DFT results

GdRh₂ (Fd3̄m, cubic); LDA; magnetic moment 7.01 μB per formula unit
KNaPuCl₆ (Cm, monoclinic); BEEF-vdW (remark: another spin order may be lower); magnetic moment 4.00 μB per formula unit
Ti₈MoBi₂ (C2/m, monoclinic); r2SCAN; total magnetic moment per formula unit 0.00 μB
Cr₄Ti₅GeO₁₈ (P1, triclinic); r2SCANh (remark: the magnetic order is undecided); net moment per formula unit 6.00 μB
YCuAs₂ (P4/nmm, tetragonal); r2SCAN+rVV10; total spin moment 0.00 μB/formula unit
Sc₄Co₃Ga (P4/mmm, tetragonal); LDA; total spin moment 0.00 μB/formula unit
Rh3Te4 (Fd-3m); PBE; magnetic moment per formula unit 0.00 μB
Si3BC3S (P-3m1); r2SCAN+rVV10; total spin moment per formula unit 0.00 μB
SrCoCu2O4 (P4/mmm); r2SCAN (remark: another spin order may be lower); total spin moment 2.51 μB/formula unit
RbInBr3 (R-3); r2SCAN+rVV10; net magnetisation 0.00 μB per formula unit
Mn13CoIr2 (P4/mmm); r2SCAN (remark: doubtful: it relaxed to a cell whose proportions differ from the given one's by over 8%; another spin order may be lower); net magnetisation 54.16 μB per formula unit
HfNbSi₂SbS (P4/nmm, tetragonal); r2SCAN; net magnetic moment 0.00 μB per formula unit
CsSn₂O₃F₃ (F222, orthorhombic); r2SCAN; net magnetic moment per f.u. 0.00 μB
Nb₃Cu₂Tl₂ (I4/mmm, tetragonal); r2SCAN; magnetic moment 0.00 μB/formula unit
CsTaI₆ (P3̄1c, trigonal); r2SCAN+rVV10; total magnetic moment per formula unit 0.00 μB
Hf₂TiO₅ (Cmc2₁, orthorhombic); r2SCAN+D3(BJ) (remark: another spin order may be lower); magnetic moment 2.0 μB/formula unit
Nb₂Fe₂GeSi (Pmc2₁, orthorhombic); r2SCAN; magnetic moment 0.00 μB/formula unit
Mn₂NiMoO₆ (R3, rhombohedral); PBEsol (remark: doubtful); magnetic moment 7.22 μB per formula unit
Mo₂CrN (P6₃/mmc, hexagonal); r2SCAN (remark: another spin order may be lower); total magnetic moment 2.66 μB per formula unit
FePt₃Ni₂ (P4/mmm, tetragonal); PBEsol (remark: another spin order may be lower); total magnetic moment per formula unit 5.17 μB
PBrCl₈ (Cm, monoclinic); r2SCAN+D4; net magnetic moment 0.00 μB per formula unit
TaNi6Zn (P4/mmm); r2SCAN; magnetic moment 0.54 μB per formula unit
Ga₂GeAs (P4̄m2, tetragonal); r2SCAN; net magnetic moment 0.00 μB per formula unit
BaRhAsO₆ (P312, trigonal); SOGGA (remark: other calculations of this phase find no net moment); magnetic moment 2.00 μB/formula unit
CrSnO₄ (P2₁/c, monoclinic); r2SCAN; net moment 0.00 μB/formula unit
Cr₃AlB₆O₁₅ (R3, rhombohedral); r2SCAN (remark: another spin order may be lower); total spin moment 3.0 μB/formula unit
MgPt (P4/mmm, tetragonal); PBEsol; magnetic moment 0.00 μB per formula unit
NbIrSn (F4̄3m, cubic); r2SCAN; total magnetic moment per formula unit 0.00 μB
Cs₂PuBr₃Cl₃ (P1, triclinic); HSE06+SOC (remark: another spin order may be lower); magnetic moment 3.59 μB/formula unit
Pb₂(VO)₃(SeO₃)₅ (Pnma, orthorhombic); r2SCAN0 (remark: in its own antiferromagnetic order); net moment 0.00 μB/formula unit
YMn₂S₄ (P1̄, triclinic); r2SCAN; magnetic moment 0.00 μB/formula unit
Rh₄AsTe₇ (R3, rhombohedral); optB86b-vdW; total spin moment 0.00 μB/formula unit